DFT results

Crystal	System	Functional	Remark	Result
amorphous Al2O3	Ag on Al's site, mean over sites	HSE06 hybrid DFT	this method failed its lab check; a learned potential made the glass	effective correlation energy U (charge -1) 0.42 eV
amorphous silicon-nitrogen (42.9 at.% Si and 57.1 at.% N)	Zn_i center, mean over sites	HSE06 hybrid DFT	this method failed its lab check in oxides; a learned potential made the glass	effective correlation energy U (charge +1) -0.14 eV
a-Al–Mg–O (28.6 at.% Al, 14.3 at.% Mg and 57.1 at.% O)	Nb_Al center, mean over sites	HSE06 hybrid DFT	this method failed its lab check; a learned potential made the glass	effective correlation energy U (charge +1) 0.93 eV; effective correlation energy U (charge 0) 0.76 eV